Simulation summary

Compound	Space group	System	Theory	Remark	Formation energy in the 0 charge state with the Fermi level at the valence band maximum [eV]
O3-NaRhO2	R-3m	Ca on Na's site, in the growth that favours it most	r2SCAN with HSE06 band edges	further charges may be stable	1.78